First-principles data

r²SCAN+SOC gives holes in LaAgZnAs2 (space group P3m1) (remark: The undoped crystal's own electrons and holes change the coefficient by 10 μV/K or more up to 10¹⁸ per cm³ at 600 K and up to 10¹⁹ at 900 K, and the second set's often at heavier doping and lower temperature too. Those values hang on the gap, and on giving electrons and holes the same relaxation time. r2SCAN usually makes a gap too narrow. HSE06 gives these bands a gap of 0.71 eV) a S (300 K, doping 1e+18 cm⁻³) of 358 μV K⁻¹, a S (300 K, doping 1e+19 cm⁻³) of 193 μV K⁻¹, a S (300 K, doping 1e+20 cm⁻³) of 84 μV K⁻¹ and a S (300 K, doping 1e+21 cm⁻³) of 43 μV K⁻¹.

HSE06+SOC predicts that holes in AgSn$_{2}$As$_{3}$ (space group No. 9) has a S (300 K, doping 1e+18 cm⁻³) of 77 μV K⁻¹, a S (300 K, doping 1e+19 cm⁻³) of 167 μV K⁻¹, a S (300 K, doping 1e+20 cm⁻³) of 60 μV K⁻¹ and a S (300 K, doping 1e+21 cm⁻³) of 24 μV K⁻¹.

r²SCAN+SOC predicts that holes in RbBrO3 (space group R3m) has a S (300 K, doping 1e+18 cm⁻³) of 626 μV K⁻¹, a S (300 K, doping 1e+19 cm⁻³) of 428 μV K⁻¹, a S (300 K, doping 1e+20 cm⁻³) of 236 μV K⁻¹ and a S (300 K, doping 1e+21 cm⁻³) of 87 μV K⁻¹.

HSE06+SOC gives holes in Ba$_{2}$SrB$_{2}$S$_{6}$ (space group No. 12) a S (300 K, doping 1e+18 cm⁻³) of 564 μV K⁻¹, a S (300 K, doping 1e+19 cm⁻³) of 367 μV K⁻¹, a S (300 K, doping 1e+20 cm⁻³) of 178 μV K⁻¹ and a S (300 K, doping 1e+21 cm⁻³) of 55 μV K⁻¹.

r²SCAN+SOC gives holes in calcio-olivine (calcium orthosilicate) a S (300 K, doping 1e+18 cm⁻³) of 716 μV K⁻¹, a S (300 K, doping 1e+19 cm⁻³) of 518 μV K⁻¹, a S (300 K, doping 1e+20 cm⁻³) of 320 μV K⁻¹ and a S (300 K, doping 1e+21 cm⁻³) of 128 μV K⁻¹.

HSE06+SOC predicts that electron carriers in C2H3AgN4 (space group C2/c, no. 15) has a S (300 K, doping 1e+18 cm⁻³) of -558 μV K⁻¹, a S (300 K, doping 1e+19 cm⁻³) of -361 μV K⁻¹, a S (300 K, doping 1e+20 cm⁻³) of -175 μV K⁻¹ and a S (300 K, doping 1e+21 cm⁻³) of -47 μV K⁻¹.

HSE06+SOC gives holes in ordered CaGe$_{0.5}$Si$_{0.5}$N$_{2}$ (space group No. 82) a S (300 K, doping 1e+18 cm⁻³) of 657 μV K⁻¹, a S (300 K, doping 1e+19 cm⁻³) of 461 μV K⁻¹, a S (300 K, doping 1e+20 cm⁻³) of 277 μV K⁻¹ and a S (300 K, doping 1e+21 cm⁻³) of 142 μV K⁻¹.

r²SCAN+SOC gives electrons in La2ZnO4 (space group C2/m) a S (300 K, doping 1e+18 cm⁻³) of -422 μV K⁻¹, a S (300 K, doping 1e+19 cm⁻³) of -230 μV K⁻¹ and a S (300 K, doping 1e+20 cm⁻³) of -78 μV K⁻¹.

r²SCAN+SOC gives electrons in Sr$_{2}$TiO$_{3}$F$_{2}$ (space group No. 129) a S (300 K, doping 1e+18 cm⁻³) of -552 μV K⁻¹, a S (300 K, doping 1e+19 cm⁻³) of -354 μV K⁻¹, a S (300 K, doping 1e+20 cm⁻³) of -157 μV K⁻¹ and a S (300 K, doping 1e+21 cm⁻³) of -23 μV K⁻¹.

r²SCAN+SOC gives holes in Ba5Bi2OSe (space group P4/mmm) (remark: The undoped crystal's own electrons and holes change the coefficient by 10 μV/K or more up to 10¹⁸ per cm³ at 600 K and up to 10¹⁹ at 900 K, and the second set's often at heavier doping and lower temperature too. Those values hang on the gap, and on giving electrons and holes the same relaxation time. r2SCAN usually makes a gap too narrow. HSE06 gives these bands a gap of 0.44 eV) a S (300 K, doping 1e+18 cm⁻³) of 323 μV K⁻¹, a S (300 K, doping 1e+19 cm⁻³) of 148 μV K⁻¹ and a S (300 K, doping 1e+20 cm⁻³) of 29 μV K⁻¹.

HSE06+SOC gives electrons in SrSi$_{2}$O$_{5}$ (space group No. 64) a S (300 K, doping 1e+18 cm⁻³) of -387 μV K⁻¹, a S (300 K, doping 1e+19 cm⁻³) of -198 μV K⁻¹ and a S (300 K, doping 1e+20 cm⁻³) of -66 μV K⁻¹.

r²SCAN+SOC gives electrons in Ba$_{4}$Hf$_{3}$O$_{10}$ (space group No. 139) a S (300 K, doping 1e+18 cm⁻³) of -510 μV K⁻¹, a S (300 K, doping 1e+19 cm⁻³) of -318 μV K⁻¹, a S (300 K, doping 1e+20 cm⁻³) of -170 μV K⁻¹ and a S (300 K, doping 1e+21 cm⁻³) of -46 μV K⁻¹.

HSE06+SOC gives electrons in SrBi2O6 (space group P63/mcm) a S (300 K, doping 1e+18 cm⁻³) of -387 μV K⁻¹, a S (300 K, doping 1e+19 cm⁻³) of -197 μV K⁻¹ and a S (300 K, doping 1e+20 cm⁻³) of -62 μV K⁻¹.

r²SCAN+SOC predicts that holes in Ag$_{6}$SiO$_{4}$(SeO$_{4}$) (space group No. 141) (remark: The undoped crystal's own electrons and holes change the coefficient by 10 μV/K or more up to 10²⁰ per cm³ at 300 K, up to 10²⁰ at 600 K and up to 10²¹ at 900 K, and the second set's often at heavier doping and lower temperature too. Those values, of which some even have their sign reversed, hang on the gap, and on giving electrons and holes the same relaxation time. r2SCAN can close a real gap. HSE06 gives these bands a gap of 0.81 eV) has a S (300 K, doping 1e+18 cm⁻³) of -44 μV K⁻¹ and a S (300 K, doping 1e+20 cm⁻³) of 129 μV K⁻¹.

HSE06+SOC predicts that holes in BaCa$_{2}$Y$_{6}$O$_{12}$ (space group No. 174) (remark: The holes are so heavy that they may hop rather than move in bands, which the calculation assumes) has a S (300 K, doping 1e+18 cm⁻³) of 744 μV K⁻¹, a S (300 K, doping 1e+19 cm⁻³) of 546 μV K⁻¹, a S (300 K, doping 1e+20 cm⁻³) of 350 μV K⁻¹ and a S (300 K, doping 1e+21 cm⁻³) of 165 μV K⁻¹.

r²SCAN+SOC gives holes in SrMg$_{5}$Bi$_{4}$ (space group No. 164) (remark: The undoped crystal's own electrons and holes change the coefficient by 10 μV/K or more up to 10¹⁹ per cm³ at 300 K, up to 10²⁰ at 600 K and up to 10²⁰ at 900 K, and the second set's often at heavier doping and lower temperature too. Those values, of which some even have their sign reversed, hang on the gap, and on giving electrons and holes the same relaxation time. r2SCAN usually makes a gap too narrow. HSE06 gives these bands no gap) a S (300 K, doping 1e+19 cm⁻³) of 131 μV K⁻¹ and a S (300 K, doping 1e+20 cm⁻³) of 77 μV K⁻¹.